Computed values

At the r2SCAN+rVV10 with HSE06 band edges level, hexagonal MoTe2(0001) on a monoclinic BaBiO3(001) substrate shows a ΔE_v (film relative to the substrate) of -0.693 eV and a ΔE_c (film relative to the substrate) of -0.0725 eV.
At the r2SCAN+rVV10 with HSE06 band edges level, Pm-3m BaZrO3(100) on P63/mmc LaSeF(10-10) shows a ΔE_v (film relative to the substrate) of -0.80 eV and a ΔE_c (film relative to the substrate) of 1.43 eV.
According to r2SCAN+rVV10 with HSE06 band edges, β-SiB3(110) on a tetragonal InGaP2(100) [zincblende (110)] substrate has a ΔE_v (film relative to the substrate) of -0.37 eV and a ΔE_c (film relative to the substrate) of 0.04 eV.
According to r2SCAN+rVV10 with HSE06 band edges, I4/mmm Ba2ZrO4(001) on Cmcm CaPtO3(010) has a ΔE_v (film relative to the substrate) of -0.56 eV and a ΔE_c (film relative to the substrate) of 0.94 eV.